At the r2SCAN+rVV10 level, tetragonal Cu2MgSnTe4 (001) (space group No. 121) (top layer half a plane of Cu, then 2 Te) shows an outward relaxation of surface Cu atoms relative to the slab center of -1.34 Å.